Computed values

With GGA-PBE, we obtain for ThOTe (thorium oxytelluride) in P4/nmm a volume of the conventional unit cell of 131.9 Å³ and a number of atoms in the cell of 6.
With SevenNet-0+D3(BJ) (machine-learned potential), we obtain for BTe in P-3m1 (remark: doubtful: it relaxed to a cell whose proportions differ from the given one's by over 8%) a cell volume V (Z = 2) of 77.35 Å³.
Calculations on La₂O₂Te (lanthanum oxytelluride) in I4/mmm with optB88-vdW yield a cell volume V of 223.4 Å³, a number of atoms in the cell of 10 and a volume per atom of 22.34 Å³.
Calculations on Nb5Mo3 in P4/mmm with r²SCAN yield a unit-cell volume of 135.9 Å³, a number of atoms in the cell of 8 and a volume per atom of 16.99 Å³.
With HSE, we obtain for CuAlSTe in Ama2 a conventional cell volume of 735.1 Å³ and a number of atoms in the cell of 32.
Calculations on Al₂NP in R3m with r2SCAN+D3(BJ) yield a conventional cell volume (hexagonal axes) of 177.6 Å³, a number of formula units Z of 3 and a volume per atom of 14.80 Å³.
Calculations on Y4Au2Zn in R-3m with r²SCAN yield a cell volume (hexagonal axes) of 533.0 Å³ and a number of formula units Z of 3.
With SCAN, we obtain for Al2AsSb in Pmn21 a cell volume V of 207.3 Å³ and a number of formula units Z of 2.
Calculations on Nb₂VC₃ in Immm with GGA-PBEsol yield a unit cell volume of 123.8 Å³ and a number of formula units Z of 2.
Calculations on Cd₂BO₃F in R-3c with AM05 yield a volume of the conventional unit cell (hexagonal axes, Z = 6) of 870.8 Å³ and a volume per atom of 20.73 Å³.
With LDA, we obtain for HgSn₄S₅ in R-3m a unit-cell volume (hexagonal axes) of 673.4 Å³ and a number of formula units Z of 3.
With GGA-PBEsol, we obtain for AgPS₂ in P4mm a unit cell volume of 71.47 Å³ and a number of formula units Z of 1.
Calculations on CdVO₃ in Pnma with r2SCAN+D3(BJ) yield a unit cell volume (20 atoms) of 264.6 Å³.
With r2SCAN+rVV10, we obtain for Li₂HfCl₆ (lithium hafnium chloride) in P-31m a cell volume V (Z = 1) of 190.1 Å³.
With r2SCAN+rVV10, we obtain for Pt2Bi3Te in P-3m1 a unit cell volume of 316.8 Å³, a number of atoms in the cell of 12 and a volume per atom of 26.40 Å³.
Calculations on LiMgGaO₃ in Imm2 with r²SCAN yield a cell volume V of 105.8 Å³ and a number of atoms in the cell of 12.
With HSE, we obtain for CsZn₂I₅ in C2 a conventional cell volume (16 atoms) of 723.1 Å³.
With MACE-MPA-0 (machine-learned potential), we obtain for Ba₃AlInO₆ in Cmcm a volume of the unit cell (Z = 4) of 727.9 Å³.
Calculations on Ba₃Ag₂Zn₂P₄ in P-3m1 with r2SCAN+rVV10 yield a unit cell volume (11 atoms) of 266.5 Å³ and a volume per atom of 24.23 Å³.
With r²SCAN, we obtain for Al₂Si₂O₇ in P2₁/c a unit cell volume (22 atoms) of 228.8 Å³ and a volume per atom of 10.40 Å³.
Calculations on Ir₃Rh₃Al₂ in Pmmm with r²SCAN yield a cell volume of 110.9 Å³ and a number of formula units Z of 1.
With SevenNet-l3i5 (machine-learned potential), we obtain for Ag₃Cu in P4/mmm a unit cell volume (Z = 1) of 66.31 Å³.
With r2SCAN+rVV10, we obtain for Cs₂HfO₃ in Cmcm a unit cell volume (24 atoms) of 601.4 Å³ and a volume per atom of 25.06 Å³.
Calculations on B₂O₃ (boron oxide) in P2₁ with r2SCAN+rVV10 yield a unit cell volume (20 atoms) of 177.4 Å³.
With GGA-PBE, we obtain for ScAuGe in P6₃mc a unit cell volume of 113.9 Å³ and a number of atoms in the cell of 6.
With GGA-PBE, we obtain for InGaN₂ in P3m1 a conventional cell volume of 55.62 Å³ and a number of formula units Z of 1.
Calculations on WMo in Fd-3m with PET-OMat-S (machine-learned potential) yield a volume of the conventional unit cell of 255.7 Å³ and a number of atoms in the cell of 16.
With GGA-PBE, we obtain for Mn2NiCd in P4/mmm a unit cell volume of 60.51 Å³, a number of atoms in the cell of 4 and a volume per atom of 15.13 Å³.
Calculations on CsCl-type LuPd in Pm-3m with MS2 yield a cell volume V (Z = 1) of 39.42 Å³ and a volume per atom of 19.71 Å³.
With HSE, we obtain for Cd2HgS2Se in P1 a conventional cell volume (12 atoms) of 287.3 Å³.
With GGA-PBE, we obtain for CaCu₂Sb₂ in P-3m1 a volume of the conventional unit cell (5 atoms) of 119.4 Å³.
Calculations on KLi₂As in Pmmn with HSE yield a volume of the conventional unit cell (Z = 2) of 186.0 Å³ and a volume per atom of 23.25 Å³.